Calculated properties

Task: estimate the DFT (LDA) result for WC-type molybdenum mononitride (P-6m2).
Answer: DOS within ~0.4 eV of EF 0.553 states/eV per atom

Task: estimate the DFT-r2SCAN result for intermetallic HfMn₂Co₉ (R-3m).
Answer: magnetisation μ0M 1.74 T and DOS spin polarization at EF -67 %